Calculated properties

formula & symmetry & theory & result \\
\hline
Tb$_5$NiBi$_3$ & P$\bar{6}$2m & DFT-PBE & unit-cell volume 487.1 Å³; number of atoms in the cell 18; volume per atom 27.06 Å³ \\
Rh$_4$CoNi$_5$ & C2/m & MACE-MPA-0 (machine-learned potential) & unit-cell volume 249.0 Å³; number of atoms in the cell 20 \\
rhombohedral GeSe & - & DFT-HSE06 & unit-cell volume (hexagonal axes) 140.1 Å³; number of formula units Z 3 \\
Li$_3$NiIn$_2$O$_6$ & C2/m & r2SCAN+U & unit-cell volume (24 atoms) 241.2 Å³; volume per atom 10.05 Å³ \\
PbHgSnS3 & P3m1 & MACE-MPA-0 (machine-learned potential) & unit-cell volume 146.4 Å³; number of formula units Z 1 \\
F$_2$Pb & Fm$\bar{3}$m & DFT-PBEsol & unit-cell volume 204.7 Å³; number of formula units Z 4 \\
hexagonal La2O3 & P-3m1 & vdW-DF-cx & unit-cell volume 80.87 Å³; number of atoms in the cell 5 \\
Hf2Si3Ge & Amm2 & PET-OMAD-S (machine-learned potential) & unit-cell volume 195.6 Å³; number of atoms in the cell 12 \\
Be$_2$CdZn$_2$Te$_5$ & I$\bar{4}$m2 & HSEsol & unit-cell volume 530.6 Å³; number of atoms in the cell 20 \\
TiO$_2$(B) & C2/m & GFN1-xTB (tight binding) & unit-cell volume (Z = 8) 253.8 Å³ \\
Zr$_3$AlB & Pm$\bar{3}$m & PET-OMat-S (machine-learned potential) & unit-cell volume 98.20 Å³; number of atoms in the cell 5; volume per atom 19.64 Å³ \\
Mg$_2$Cd$_3$Te$_5$ & I$\bar{4}$m2 & DFT-PBEsol & unit-cell volume 676.6 Å³; number of formula units Z 2 \\
MnFeIn$_2$O$_6$ & P2$_1$/c & DFT-r2SCAN & unit-cell volume (Z = 2) 215.6 Å³; volume per atom 10.78 Å³ \\
LaRuC$_2$ & Cmcm & DFT-r2SCAN & unit-cell volume (16 atoms) 229.4 Å³ \\
TiP$_2$ & Pnma & DFT-PBEsol & unit-cell volume 164.8 Å³; number of atoms in the cell 12; volume per atom 13.73 Å³ \\
LaZn & Pm$\bar{3}$m & DFT-PBEsol & unit-cell volume 50.22 Å³; number of formula units Z 1 \\